First-principles data

Compound & Space group & Functional & Result \\
\hline
monoclinic BaCO3 & P21/m & r²SCAN & first-neighbor distance r(C–O) 1.29 Å; first-neighbor distance r(Ba–O) 2.71 Å \\
tetragonal Ca$_{2}$NaSbO & P4/mmm & r²SCAN & first-neighbor distance r(Na–O) 2.33 Å; first-neighbor distance r(Ca–O) 2.39 Å; first-neighbor distance r(Ca–Sb) 3.33 Å \\
tetragonal Rh$_{2}$Mg$_{4}$Ca & P4$_{2}$/mnm & r²SCAN & first-neighbor distance r(Mg–Rh) 2.67 Å; first-neighbor distance r(Ca–Rh) 3.02 Å \\
tetragonal ordered Ba$_{0.5}$Sr$_{0.5}$Ga & P4/mmm & r²SCAN & first-neighbor distance r(Sr–Ga) 3.29 Å; first-neighbor distance r(Ba–Ga) 3.63 Å \\
monoclinic FeGeP$_{6}$ & C2/m & r²SCAN & P–P nearest-neighbor distance 2.19 Å; first-neighbor distance r(Fe–P) 2.21 Å; first-neighbor distance r(Ge–P) 2.43 Å \\
orthorhombic PtNiVTa & Pmmm & r²SCAN & first-neighbor distance r(Ni–Pt) 2.66 Å; first-neighbor distance r(Ta–V) 2.66 Å \\
CsV(PO4)2 & C2/m & r²SCAN & first-neighbor distance r(P–O) 1.48 Å; first-neighbor distance r(V–O) 1.82 Å; first-neighbor distance r(Cs–O) 3.10 Å \\
hexagonal Ru$_{2}$CeBa$_{3}$O$_{9}$ & P6$_{3}$/mmc & r²SCAN & first-neighbor distance r(Ru–O) 1.97 Å; first-neighbor distance r(Ce–O) 2.22 Å; first-neighbor distance r(Ba–O) 2.84 Å \\
orthorhombic NiErGe$_{2}$ & Cmcm & r²SCAN & first-neighbor distance r(Ni–Ge) 2.27 Å; first-neighbor distance r(Er–Ge) 3.08 Å \\
Ti2AuGa & P4/mmm & r²SCAN & first-neighbor distance r(Ti–Ga) 2.79 Å; first-neighbor distance r(Ti–Au) 2.86 Å \\
NaSr3RuO6 & R-3c & r²SCAN & first-neighbor distance r(Ru–O) 1.98 Å; first-neighbor distance r(Na–O) 2.37 Å; first-neighbor distance r(Sr–O) 2.54 Å \\
tetragonal Co$_{4}$Ta$_{4}$Si$_{7}$ & I4/mmm & r²SCAN & first-neighbor distance r(Co–Si) 2.28 Å; Si–Si nearest-neighbor distance 2.35 Å; first-neighbor distance r(Ta–Si) 2.62 Å \\
Ca3AgBi2 & Pnma & r2SCAN+rVV10 & first-neighbor distance r(Ag–Bi) 2.84 Å; first-neighbor distance r(Ca–Ag) 3.09 Å; first-neighbor distance r(Ca–Bi) 3.17 Å \\
rhombohedral Cu$_{2}$Mg$_{2}$SrGe$_{2}$ & R-3m & r²SCAN & first-neighbor distance r(Cu–Ge) 2.48 Å; first-neighbor distance r(Mg–Cu) 2.71 Å; first-neighbor distance r(Sr–Ge) 3.32 Å \\
rhombohedral Ni$_{2}$La$_{3}$ & R-3c & r²SCAN & Ni–Ni nearest-neighbor distance 2.46 Å; first-neighbor distance r(La–Ni) 2.86 Å \\
tetragonal LiNaPo & P4/nmm & r2SCAN+rVV10 & first-neighbor distance r(Li–Po) 2.88 Å; first-neighbor distance r(Na–Po) 3.20 Å \\